Computed values

| Formula | Space group | Functional | Vzz at the Se nucleus [×10²¹ V/m²] | Selenium electric field gradient (EFG) asymmetry parameter |
|---|---|---|---|---|
| Ag2O(SeO4) | Pnnm | DFT (r2SCAN) | 7.14 | 0.46 |